Ba2SrSnO (space group Imma, no. 74) was studied in HSE06 with spin–orbit coupling, where its undoped carriers of each sign (300 K) equals 3.1e+18 per cm³, its undoped carriers of each sign (600 K) equals 1.3e+19 per cm³ and its undoped carriers of each sign (900 K) equals 3e+19 per cm³. Sr3PaPu2N6 (space group C2/m) was studied in r2SCAN meta-GGA, where its magnetic moment equals 0.75 μB/atom. Within DFT (PBEsol), Pt2IBr3 (space group P1, no. 1) (biaxial ε_∥ = -3%, (001) plane) is found to have a lowest optical phonon at the zone centre (negative if imaginary) of 32.65 cm⁻¹. Within r2SCAN meta-GGA, α-Tb2Si2O7 is found to have an electron density of states mass of 0.57 m_e, an effective density of conduction states at 300 K of 1.1e+19 per cm³, a distance to the next conduction band of 0.33 eV, a hole mass of 15 m_e, a hole density of states mass of 8.4 m_e and an effective density of valence states at 300 K of 6.1e+20 per cm³. Electrons in ZnIn3AsTe4 (space group P1) was studied in HSE06 with spin–orbit coupling, where its highest power factor over relaxation time (with a coefficient of at least 100 microvolt per K, 300 K) equals 1.2 ×10¹⁰ W/(m K² s) and its highest power factor over relaxation time (with a coefficient of at least 100 microvolt per K, 600 K) equals 4.1 ×10¹⁰ W/(m K² s). The neutral V_O defect in AlAsO4 (space group P-1, no. 2) was studied in r2SCAN meta-GGA, where its change of the net moment by a vacancy equals 0.00 μB. Within perturbation theory (r2SCAN), CdZn2Sb3 (space group P2_1/c, no. 14) (temperature: 600, bands: hse06, carriers: holes, doping: 19) is found to have an electronic permittivity, as AMSET was given it of 20.6. Within r2SCAN meta-GGA, HoCoC2 (space group Amm2, no. 38) is found to have a mean phonon frequency (Ho) of 118 cm-1, a mean phonon frequency (Co) of 243 cm-1 and a mean phonon frequency (C) of 628 cm-1. Within HSE06 hybrid DFT, CuAsCl (space group R-3m, no. 166) is found to have a theoretical layer band gap of 1.25 eV. La3Au2Sn4 (space group C2/m, no. 12) was studied in r2SCAN meta-GGA, where its reflectance (450 nm) equals 46 %, its reflectance (550 nm) equals 46 %, its reflectance (633 nm) equals 45 % and its reflectance (650 nm) equals 46 %. Ga on Ge's site in α-GeSe (space group Pnma) was studied in r2SCAN+rVV10 with HSE06 band edges, where its unpaired electrons (charge +1) equals 0.00, its unpaired electrons (charge 0) equals 1 and its unpaired electrons (charge -1) equals 0.00. Within GW (G₀W₀@HSE06), LaTeI (space group P4/nmm) is found to have a theoretical smallest direct gap of 1.385 eV. Mo3Cr (space group Cmmm, no. 65) was studied in r2SCAN meta-GGA, where its wavelength (dip in reflectance) equals 430 nm and its reflectance (dip in reflectance) equals 58 %. Within HSE06 hybrid DFT, ZrMn2O6 (space group P-31m, no. 162) (at p = 5 GPa) (remark: not the ground state) is found to have a lattice constant a of 4.810 Å, a lattice constant c of 4.515 Å, a density of 5.454 g/cm³, a mean distance to the nearest neighbour of 1.891 Å, a shortest distance from Mn to its first shell of neighbours of 1.866 Å and a longest distance from Mn to its first shell of neighbours of 1.866 Å. Electron carriers in BN (space group Fmm2, no. 42) was studied in HSE06 with spin–orbit coupling, where its Seebeck coefficient at 300 K (doping 1e+18 per cm³) equals -446 μV/K, its Seebeck coefficient at 300 K (doping 1e+19 per cm³) equals -253 μV/K, its Seebeck coefficient at 300 K (doping 1e+20 per cm³) equals -92 μV/K and its Seebeck coefficient at 300 K (doping 1e+21 per cm³) equals -24 μV/K. Ba3RaF8 (space group Pm-3m) was studied in r2SCAN meta-GGA, where its electron effective mass equals 0.50 m_e. SrMgRh (space group P4/nmm, no. 129) was studied in r2SCAN meta-GGA, where its colour CIELAB (L*) equals 79, its colour CIELAB (a*) equals -3, its colour CIELAB (b*) equals 4 and its colour CIELAB (C*) equals 5. Within r2SCAN meta-GGA, WMo (space group Cmmm, no. 65) is found to have a plasma energy (a) of 7.9 eV, a plasma energy (b) of 8.0 eV and a plasma energy (c) of 7.9 eV. Within HSE06 hybrid DFT, Sr2NpO4 (space group Pbam, no. 55) is found to have a theoretical band gap of 3.21 eV. Within r2SCAN meta-GGA, LiThAlSi2 (space group I-4m2, no. 119) is found to have a mean Bader charge (Li) of 0.84 e, a mean Bader charge (Th) of 1.58 e, a mean Bader charge (Al) of 1.39 e and a mean Bader charge (Si) of -1.90 e. Within G₀W₀@r2SCAN, PbBi3 (space group C2/m, no. 12) (start: r²SCAN) is found to have a lifetime of electrons at 2 eV by G0W0 of 13.3 fs, an inelastic mean free path of electrons at 2 eV by G0W0 of 12.1 nm, a lifetime of holes at 2 eV by G0W0 of 8.0 fs, an inelastic mean free path of holes at 2 eV by G0W0 of 6.0 nm and an inelastic mean free path of electrons at 5 eV by G0W0 of 1.5 nm. InGa3Te3S (space group P3m1, no. 156) (biaxial ε_∥ = -2%, (0001) plane) was studied in PET-OMAD-S+D3(BJ) (machine-learned potential), where its lowest optical phonon at the zone centre (negative if imaginary) equals 23.29 cm⁻¹. Within r2SCAN+rVV10, a-La0.61Y0.2Ti0.19O1.6 (remark: a learned potential made the glass) is found to have a density of 5.708 g/cm³, a Young's modulus of 90.9 GPa, a mean coordination of the cations of 6.39, a mean bond length of 2.356 Å and a formation energy of -3.68 eV/atom. Within rVV10, tetragonal Fe2B is found to have a lattice constant a of 5.063 Å and a lattice constant c of 4.231 Å. In experiments on it, a = 5.1 Å (tetragonal). Cs2MgI3Cl (space group Immm, no. 71) was studied in DFT (PBEsol), where its electron effective mass equals 0.41 m_e. NaOsO4 (space group I4_1/a, no. 88) was studied in r2SCAN meta-GGA, where its mean Bader charge (Na) equals 0.91 e, its mean Bader charge (Os) equals 2.63 e and its mean Bader charge (O) equals -0.89 e. Within r2SCAN meta-GGA, KCuZrS3 (space group Cmcm, no. 63) is found to have an elastic constant (C44) of 10.7 GPa, an elastic constant (C55) of 37.4 GPa and an elastic constant (C66) of 23.5 GPa. Within r2SCAN meta-GGA, a disordered solid solution of GdHoTi2O7 (space group Fd-3m, no. 227) (remark: The cell didn't keep the structure that is given, since the atoms of one kind of site moved 0.10 Å together, so its values are those of a distorted form) is found to have a volume of 11.8 Å³/atom. The O_i defect in BaAs2O6 (space group C2/c, no. 15) was studied in HSE06 hybrid DFT, where its transition level above valence band (+2/+1) equals 0.63 eV, its transition level below conduction band (+2/+1) equals 4.37 eV, its transition level above valence band (+1/0) equals 1.50 eV, its transition level below conduction band (+1/0) equals 3.50 eV, its transition level above valence band (0/-2) equals 2.52 eV and its transition level below conduction band (0/-2) equals 2.48 eV. KAl3SnP4 (space group P3m1, no. 156) was studied in r2SCAN+rVV10, where its bulk modulus equals 58 GPa. Within r2SCAN meta-GGA, RbLi6SbO6 (space group R-3m, no. 166) is found to have a mean Bader basin volume (Rb) of 21.4 Å³, a mean Bader basin volume (Li) of 2.9 Å³, a mean Bader basin volume (Sb) of 9.2 Å³ and a mean Bader basin volume (O) of 15.7 Å³. Within r2SCAN meta-GGA, amorphous silicon aluminum oxynitride (Si0.61Al0.39O1.078N0.484) (remark: a learned potential made the glass) is found to have a static dielectric constant of 6.714.